HfVMo in Imma, (001) slab / r2SCAN / surface energy per unit area 2.60 J m⁻²